DFT results

Formula, Space group, Case, Method, Remark, Result
Pd4Sc3Y, "P4/mmm, no. 123", -, r2SCAN, "metallic, and in good metals electrons carry most of the heat", electronic thermal conductivity by Wiedemann Franz at 300 K 53 W/(m K); bulk over shear modulus 3.13; longitudinal sound speed 4.75 km/s; transverse sound speed 2.25 km/s; mean sound speed 2.53 km/s; Debye temperature 284 K; minimum lattice thermal conductivity 0.73 W/(m K)
Mg3Zn3S5Se, P1, +2.4% uniaxial strain along [100], r2SCAN, -, "hole mass (harmonic mean over directions) 0.591 m_e; energy relative to the unstrained cell 2.668 meV/atom; uniaxial stress, positive in tension 1.713 GPa"
In2PtPdLa2N2, "P21/m, no. 11", -, r2SCAN, -, formation energy -0.91 eV per atom
HfY2Si2, "P4/mbm, no. 127", -, r2SCAN, -, field gradient Vzz (Y) -0.22 ×10²¹ V/m²; field gradient's asymmetry (Y) 0.83; field gradient Vzz (Hf) 16.4 ×10²¹ V/m²; field gradient's asymmetry (Hf) 0.00; quadrupole coupling size (Hf) 1339 MHz; highest NQR line (Hf) 287 MHz
ordered CuGa0.5Al0.5Se2, "I-4, no. 82", -, HSE06+SOC, -, undoped Seebeck coefficient (900 K) -667 μV/K
ordered Ga0.4Al0.6P0.8As0.2, "Imm2, no. 44", at a pressure of 4 GPa, PET-OMAD-S (machine-learned potential), without LO-TO splitting, highest zone-center phonon frequency 476 cm⁻¹
C13H15FO2, "P-1, no. 2", -, r2SCAN+rVV10 shifted to the HSE06 gap, -, refractive index at long wavelengths 1.68; electronic permittivity 2.83; refractive index at 589 nm 1.71; birefringence at long wavelengths 0.192; birefringence at 589 nm 0.213; Abbe number 35
CoNi6Ga, P-6m2, -, PBEsol, -, density 9.34 g/cm³; energy above competing phases 20 meV/atom; states at Fermi level 1.17 per eV per atom
Sr2MgCrN4, Pmmn, -, r2SCAN+SOC, "The undoped crystal's own electrons and holes change the coefficient by 10 μV/K or more up to 10¹⁸ per cm³ at 900 K, and the second set's often at heavier doping and lower temperature too. Those values hang on the gap, and on giving electrons and holes the same relaxation time. r2SCAN usually makes a gap too narrow. HSE06 gives these bands a gap of 1.97 eV", undoped conductivity over relaxation time (600 K) 7.8e-05 ×10¹⁸ per Ω m s; undoped conductivity over relaxation time (900 K) 0.0068 ×10¹⁸ per Ω m s
ICl3 (iodine trichloride), "P-1, no. 2", at a pressure of 6 GPa, PBEsol+D3, -, lowest optical phonon at the zone centre (negative if imaginary) 65.16 cm⁻¹
Ga3ZnV4, "Pmna, no. 53", -, r2SCAN, -, states at the Fermi level 0.51 per eV per atom
cubic perovskite strontium germanate, -, "bands: hse06, direction: fastest, kelvin: 300, field: 300, length: 50, mass: 0.22", "ensemble Monte Carlo (on r2SCAN's valleys corrected by HSE06, with an input set by hand)", "with an input chosen by hand, with imaginary phonons left out", maximum drift velocity of electrons 2.79 10⁷ cm/s; field at which electrons reach 90% of their maximum velocity 300 kV/cm; drift velocity of electrons at 300 kV/cm 2.50 10⁷ cm/s; mean energy of electrons at 300 kV/cm 0.240 eV; mean velocity of electrons over their first 50 nm at 300 kV/cm 2.36 10⁷ cm/s; electron mobility along the field by Monte Carlo 380 cm²/(V s)